Simulation summary

| Compound | Space group | Functional | Remark | Result |
|---|---|---|---|---|
| Al6Ta5 | No. 65 | EAM (force field) | doubtful: it relaxed to a cell whose proportions differ from the given one's by over 8% | cell volume V 399.0 Å³; number of formula units Z 2 |
| Hf3Pt2 | C2/m | HSE06 | doubtful: this method may have relaxed the cell to another structure than the given one | unit cell volume 212.1 Å³; number of formula units Z 2; volume per atom 21.21 Å³ |